Simulation summary

With PET-OMAD-S+D3(BJ) (machine-learned potential), we obtain for BiBr in C2/m, monoclinic a cell volume (16 atoms) of 500.6 Å³.